* GdInSe2 (space group R-3m): MACE-MPA-0 (machine-learned potential) cell volume V (hexagonal axes) 358.1 Å³, number of formula units Z 3
* hexagonal LaNi3Si2 (space group P6/mmm, no. 191): r2SCAN cell volume V 88.92 Å³, number of atoms in the cell 6
* orthorhombic ordered Hf0.5Zr0.5Sn0.5Si0.5O4 (space group Pmmm, no. 47): PBEsol cell volume V 136.8 Å³, number of atoms in the cell 12
* Cs5NpSe6 (space group C2/m): r2SCAN+rVV10 cell volume V (Z = 2) 965.3 Å³
* orthorhombic Ti4Ru3Ir (space group Pmmm, no. 47): r2SCAN cell volume V (Z = 1) 115.9 Å³
* CaCu5-type lanthanum pentanickel: PET-OMat-S (machine-learned potential) cell volume V (Z = 1) 85.21 Å³, volume per atom 14.20 Å³
* tetragonal Hf3VCN2 (space group I4mm, no. 107): HSEsol cell volume V 173.9 Å³, number of atoms in the cell 14, volume per atom 12.42 Å³
* orthorhombic YCoGa (space group Pnma, no. 62): PBEsol cell volume V (Z = 4) 204.6 Å³, volume per atom 17.05 Å³